Simulation summary

| crystal | symmetry | system | method | remark | E_f [eV/atom] | measured |
|---|---|---|---|---|---|---|
| intermetallic Ca5Ag | No. 62 | - | DFT (r2SCAN) | - | -0.11 | - |
| hafnium gallium nitride Hf2Ga2N | No. 1 | - | DFT (r2SCAN) | - | -0.99 | - |
| cesium thallium lead chloride Cs3Tl3PbCl8 | No. 166 | - | r2SCAN+rVV10 | - | -1.67 | - |
| tantalum molybdenum boride TaMoB | No. 63 | - | r2SCAN+rVV10+SOC | - | -0.61 | - |
| intermetallic SrAg6Ga2 | No. 123 | - | DFT (r2SCAN) | - | -0.17 | - |
| HfAlC | P1 | - | DFT (r2SCAN) | - | -0.71 | - |
| YScAu2Cd2 | P4/mmm | 1 + 1 superlattice | LAK | doubtful: it includes the strain energy of another functional's geometry | -0.49 | - |
| Na2SnGeTe4 | No. 42 | - | DFT-PBEsol | - | -0.33 | - |
| Zn0.889Mg0.111Se | No. 216 | randomly mixed alloy | r2SCAN+rVV10 | - | -0.89 | - |
| cesium tantalum arsenide CsTaAs2 | No. 122 | - | r2SCAN+rVV10 | - | -0.35 | - |
| V2O5 | P4 | - | r2SCAN+rVV10 | - | -2.49 | V2O5 (Pmmn): formation enthalpy -1552 kJ/mol (298 K) |
| indium aluminum oxide InAlO3 | No. 36 | - | DFT (LDA) | doubtful: it includes the strain energy of another functional's geometry | -2.49 | - |
| bismuth cadmium selenide BiCd15Se16 | No. 229 | - | B3LYP | - | -0.55 | - |
| intermetallic TaNbCo2Sn2 | No. 6 | - | DFT (r2SCAN) | - | -0.27 | - |
| In6PAs4Sb | No. 156 | - | WC | - | -0.16 | - |
| half-Heusler TiIrAs | - | - | DFT (LDA) | - | -0.83 | - |
| cadmium lead tin telluride CdPb2SnTe4 | No. 10 | - | hybrid DFT (HSE06) | doubtful: it includes the strain energy of another functional's geometry | -0.39 | - |
| cesium zinc phosphide CsZnP | No. 187 | - | optB88-vdW | - | -0.60 | - |
| scandium nickel carbide ScNiC2 | No. 129 | - | DFT (r2SCAN) | - | -0.37 | - |
| HfPdZn11 | C2/m | - | DFT (r2SCAN) | - | -0.19 | - |
| Tl5Te2Br | No. 140 | - | r2SCAN+rVV10 | - | -0.50 | formation enthalpy -344.5 kJ/mol, or -0.4463 eV/atom (298 K, EMF) |
| SrAt2·2H2O | C2/c | - | DFT (r2SCAN) | - | -1.28 | - |
| CaHfSb | P4/nmm | - | r2SCAN+rVV10 | - | -0.80 | - |
| InCu | P63/mmc | - | PET-OMAD-S (machine-learned potential) | - | 0.04 | - |